Simulation summary

PET-MAD-S 1.6 (machine-learned potential) predicts that ScIn5N6 (space group P3m1) has a minimum optical phonon frequency ω_min at the Γ point (imaginary modes negative) of 48.78 cm-1, an average κL at room temperature of 54.26 W/mK, a 300 K lattice thermal conductivity (LTC) transverse to the c axis of 65.31 W/mK, a κL along the c axis at room temperature of 32.17 W/mK and an average lattice thermal conductivity of the isotopically pure crystal at room temperature of 54.64 W/mK.
DFT-PBEsol gives ordered Ag2ZnIn0.5Ga0.5 (space group Cmmm) a minimum optical phonon frequency ω_min at the Γ point (imaginary modes negative) of 23.97 cm-1.
DFT-r2SCAN predicts that ordered Sn0.4Si0.6 (space group R3m) has a minimum optical phonon frequency ω_min at the Γ point (imaginary modes negative) of 44.05 cm-1, an average κL at room temperature of 41.67 W/mK, a 300 K lattice thermal conductivity (LTC) transverse to the c axis of 47.39 W/mK, a κL along the c axis at room temperature of 30.24 W/mK and an average lattice thermal conductivity of the isotopically pure crystal at room temperature of 48.20 W/mK.
DFT (LDA) gives Al2NP (space group R3m) a minimum optical phonon frequency ω_min at the Γ point (imaginary modes negative) of 151.5 cm-1.